DFT results

Crystal; Space group; System; Method; Result
AlVO₂(OH)₂; C2/m; -; r2SCAN+rVV10; volume 8.5 Å³ per atom
Ir₅Ru₇; P3m1; -; SevenNet-0 (machine-learned potential); volume 14.3 Å³ per atom
EuAgP₄O₁₂; P2₁/c; -; DFT-r2SCAN; magnetisation 0.30 T
Mg₂ZnSeS₂; Cmc2₁; electrons; r2SCAN with spin–orbit coupling; "Seebeck coefficient at 900 K (doping 1e+18 per cm³) -454 μV/K; Seebeck coefficient at 900 K (doping 1e+19 per cm³) -260 μV/K; Seebeck coefficient at 900 K (doping 1e+20 per cm³) -100 μV/K"
C₁₅H₁₄Cl₂CuN₆O₂; P-1; -; r2SCAN+rVV10; "shear modulus 5.3 GPa; Young's modulus 14.2 GPa; Poisson ratio 0.34; density 1.76 g/cm³; hydrostatic bulk modulus 12.3 GPa; universal anisotropy index 2.7"
PdNi₂Ga; P4/mmm; -; DFT-r2SCAN; lowest optical phonon at the zone centre (negative if imaginary) 125.0 cm⁻¹
TiPtCuAl; F-43m; (110)-oriented surface, 6.5 Å thick layer; r2SCAN+SOC; density of states within about 0.2 eV of the Fermi level 0.657 states/eV per atom
Ni₆GaTe₂; I4mm; -; DFT-r2SCAN; "states at the Fermi level per eV per atom of its element (Ni 3d) 0.58; states at the Fermi level per eV per atom of its element (Ga 4s) 0.030; states at the Fermi level per eV per atom of its element (Ga 4p) 0.095; states at the Fermi level per eV per atom of its element (Te 5s) 0.019; states at the Fermi level per eV per atom of its element (Te 5p) 0.41"